Computed values

With PBEsol+DMFT, we obtain for W2V2SSe7 (space group P3m1, no. 156) a Sommerfeld parameter γ of 30.35 mJ/(mol K²).